Calculated properties

According to the Bethe-Salpeter equation (on r2SCAN's bands, from G0W0's gap), Al4As2O9 (space group Pbam) (gap: G0W0) has a computed first bright exciton energy (based on the G0W0 gap) of 5.96 eV.
At the PBEsol level, Tl5Se3 (thallium selenide) (space group R-3m) shows a mass density of 8.94 g/cm3 and a Fermi-level density of states of 0.30 per eV per atom. When Tl5Se3 (Cr5B3 type, P4/n) is measured, the density is 9.26 g/cm³ (diffraction).
At the PBE level, InGaCdO4 (indium gallium cadmium oxide) (space group R3m) ([1-100]–[11-20] shear strain: +2.25%) shows a computed electronic band gap of 0.58 eV.
At the PBE level, zinkosite (anhydrous zinc sulfate) shows a ΔEf of -1.40 eV atom⁻¹. In the lab, ZnSO4 (Pnma) shows a formation enthalpy of -982.8 kJ/mol (orthorhombic, 298 K).